[r²SCAN] orthorhombic PbF2: cell volume V (12 atoms) = 191.6 Å³, volume per atom = 15.96 Å³
[r2SCAN+rVV10] C4H11NO4 (Pca21): cell volume V (80 atoms) = 625.6 Å³, volume per atom = 7.820 Å³
[MACE-MPA-0 (machine-learned potential)] SrMnZnP (P4/nmm): cell volume V (8 atoms) = 160.9 Å³
[PBEsol] orthorhombic Sn2Pb2SeTe3 (Cmmm): cell volume V (16 atoms) = 497.2 Å³, volume per atom = 31.07 Å³
[PBEsol] Ca2Pd4GeSb (Pmn21): cell volume V = 308.3 Å³, number of atoms in the cell = 16, volume per atom = 19.27 Å³
[r2SCAN+rVV10] NaMgBO3 (C2/m): cell volume V (24 atoms) = 301.9 Å³
[MACE-MPA-0 (machine-learned potential)] CsCl-type TlI (Pm-3m): cell volume V (2 atoms) = 79.15 Å³
[MACE-MPA-0+D3(BJ) (machine-learned potential)] spinel ZnGa2O4: cell volume V (56 atoms) = 594.1 Å³, volume per atom = 10.61 Å³
[r²SCAN] monoclinic Cs2K2Zn4Sb3P (Cm): cell volume V (24 atoms) = 767.9 Å³, volume per atom = 32.00 Å³
[r2SCAN+rVV10] orthorhombic V3Te2Se (Pmmn): cell volume V (Z = 2) = 289.4 Å³
[r2SCAN+rVV10] Tl3InCl4 (Pmm2): cell volume V (8 atoms) = 233.7 Å³, volume per atom = 29.21 Å³
[optB86b-vdW] orthorhombic TiV2C2 (Immm): cell volume V = 110.3 Å³, number of atoms in the cell = 10, volume per atom = 11.03 Å³
[TM] tetragonal K2NaTiOF5 (I4mm) (remark: doubtful: the cell isn't fully relaxed): cell volume V (Z = 2) = 283.7 Å³
[r²SCAN] PdPtSi3 (P63mc): cell volume V = 158.9 Å³, number of atoms in the cell = 10
[PET-OMat-S (machine-learned potential)] Mg2GeO4 (Imma): cell volume V (Z = 8) = 595.2 Å³
[SevenNet-l3i5 (machine-learned potential)] rhombohedral Bi2Sn3As6 (R3m): cell volume V (hexagonal axes, Z = 3) = 849.7 Å³